Calculated properties

B4O12Sb2Sr (C2/c, monoclinic) was studied in r2SCAN, where its mean Bader charge (Sr) equals 1.76 e, its mean Bader charge (Sb) equals 3.17 e, its mean Bader charge (B) equals 2.43 e and its mean Bader charge (O) equals -1.48 e.

Pt4Si4Ti3 (Immm, orthorhombic) was studied in r2SCAN, where its mean Bader charge (Ti) equals 1.44 e, its mean Bader charge (Pt) equals -1.66 e and its mean Bader charge (Si) equals 0.58 e.

Within r2SCAN+rVV10, Br8La2NaRb (P2/m, monoclinic) is found to have a mean Bader charge (Rb) of 0.85 e, a mean Bader charge (Na) of 0.88 e, a mean Bader charge (La) of 2.03 e and a mean Bader charge (Br) of -0.72 e.

BaPtSn (C2/m, monoclinic) was studied in r2SCAN, where its mean Bader charge (Ba) equals 1.28 e, its mean Bader charge (Pt) equals -1.17 e and its mean Bader charge (Sn) equals -0.11 e.